First-principles data

* Ti3O3N2 (Cmcm), (010) surface, ending in 2 O over 2 Ti, from the bulk band edges: HSE06 hybrid DFT surface ionization energy 7.21 eV
* rhombohedral BaCo2O8P2 (R-3), (0001) slab, top layer Co, then 3 O, from the bulk band edges: HSE06 hybrid DFT surface ionization energy 7.04 eV
* rhombohedral Ag3SSe3V (R3m), (10-11) slab, top layer half a layer of Ag, then Se, from the bulk band edges: HSE06 hybrid DFT surface ionization energy 4.45 eV
* tetragonal GaPt2SbTi2 (I-42d), (001) slab, top layer Ti2GaSb, then 2 Pt, from the bulk band edges: HSE06 hybrid DFT surface ionization energy 4.65 eV
* monoclinic AgInSeTe (Cc), (110) slab, top layer Te, then In, from the bulk band edges: r2SCAN+rVV10 surface ionization energy 5.35 eV
* BaUO4 (Pbcm), (001) surface, ending in O over UO, from the bulk band edges: r2SCAN meta-GGA surface ionization energy 5.68 eV
* cubic GaNiTa (F-43m), (110) slab, top layer GaNiTa, then GaNiTa, from the bulk band edges: r2SCAN meta-GGA surface ionization energy 4.84 eV
* CsCO2N6 (P21/c), (010) surface, ending in O over CsN, from the bulk band edges: HSE06 hybrid DFT surface ionization energy 7.07 eV
* Lu2TlF7 (Cmmm), (100) surface, 3.4 Å film: DFT (PBEsol) surface ionization energy 8.42 eV
* rhombohedral CdS (R3m), (10-14) slab, top layer Cd, then S, from the bulk band edges: HSE06 hybrid DFT surface ionization energy 6.99 eV; vs observed: CdS (P63mc): surface ionisation energy 7.21 eV
* chalcopyrite AgAlS2, (101) slab, top layer Ag, then S, from the bulk band edges: r2SCAN meta-GGA surface ionization energy 6.09 eV
* IrF4 (Fdd2), (110) surface, ending in half a plane of F over half a plane of F and F, from the bulk band edges: HSE06 hybrid DFT surface ionization energy 8.99 eV
* orthorhombic CuS2Y (P2_12_12_1), (011) slab, top layer Cu, then S, from the bulk band edges: r2SCAN meta-GGA surface ionization energy 5.48 eV
* rhombohedral Bi3Mn2O14Sb3 (R-3m), (01-12) slab, top layer half a layer of Bi2Sb2, then O, from the bulk band edges: r2SCAN+U surface ionization energy 4.13 eV
* BaSrMnSe3 (Pnma), (001) surface, ending in Mn over Se, from the bulk band edges: HSE06 hybrid DFT surface ionization energy 5.36 eV
* alpha-HgI2 (P4_2/nmc), (001) slab: r2SCAN+rVV10 surface ionization energy 6.30 eV